First-principles data

In2ZnTe2S2 (space group C2) | r²SCAN+rVV10 | hole mass (along a) 0.14 m_e | hole mass (along b) 1.3 m_e | hole mass (normal to the ab plane) 10 m_e
3BS (Pb4O8SH2) | r²SCAN+rVV10 | hole mass (along a) 0.79 m_e | hole mass (along b) 4.3 m_e
Rb2NiP2 (space group Cmcm) | r²SCAN+rVV10 | hole mass (along c) 0.52 m_e | hole mass (along a) 43 m_e
SrPbBr4 (space group C2/m) | r²SCAN+rVV10 | hole mass (at 5° from [10−1]) 0.87 m_e | hole mass (along b) 1.1 m_e | hole mass (at 24° from the normal to the ab plane) 3.2 m_e
C5H5Ag2Cl2NS (space group P21/c) | r²SCAN+rVV10 | hole mass (along b) 6.9 m_e | hole mass (at 15° from the normal to the bc plane) 12 m_e | hole mass (at 15° from c) 19 m_e
Hf2AgTeO8 (space group Cmmm) | r2SCAN | hole mass (along c) 0.62 m_e | hole mass (along b) 1.4 m_e | hole mass (along a) 35 m_e
AgLiK2Se2 (space group Ibam) | r²SCAN+rVV10 | hole mass (along c) 0.62 m_e | hole mass (along a) 0.84 m_e
ZnYLiP2 (space group P3m1) | r2SCAN | hole mass (in the ab plane) 0.27 m_e | hole mass (along c) 0.54 m_e